{"formula": "NdHg(100) (Pm-3m) contact to tin monoxide (001) (P4/nmm)", "xc": "r²SCAN+rVV10 with HSE06 band edges", "remark": "this method failed a lab check: a barrier's change between two metals on one substrate; 4f levels left out", "E_c − E_F at the interface [eV]": -0.20, "E_F − E_v at the interface [eV]": 0.44}
{"formula": "chrome carbide (100) (Pnma) contact to copper scandium oxide (11-20) (P63/mmc)", "xc": "r²SCAN+rVV10 with HSE06 band edges", "remark": "this method failed a lab check: a barrier's change between two metals on one substrate", "E_c − E_F at the interface [eV]": 1.73, "E_F − E_v at the interface [eV]": 1.92}
{"formula": "palladium silicide (10-10) (P-62m) contact to SrZn2As2(0001) (P-3m1)", "xc": "r²SCAN+rVV10 with HSE06 band edges", "remark": "this method failed a lab check: a barrier's change between two metals on one substrate", "E_c − E_F at the interface [eV]": 0.76, "E_F − E_v at the interface [eV]": 0.33}
{"formula": "Pb(111) on Hf-ended SrHfO3(010) (orthorhombic perovskite structure)", "xc": "r²SCAN+rVV10 with HSE06 band edges", "E_c − E_F at the interface [eV]": 2.47}